Computed values

Ti3MoCo4 (R-3m) / MACE-MPA-0 (machine-learned potential) / conventional cell volume (hexagonal axes) 316.9 Å³ / number of formula units Z 3
Ag2CuPO4 (P1) / hybrid DFT (HSE06) / conventional cell volume (Z = 1) 107.5 Å³ / volume per atom 13.44 Å³
Na2ZnGeO4 (Pc) / DFT (r2SCAN) / conventional cell volume 211.7 Å³ / number of formula units Z 2
BeHgCdS3 (Imm2) / DFT (PBEsol) / conventional cell volume 250.3 Å³ / number of formula units Z 2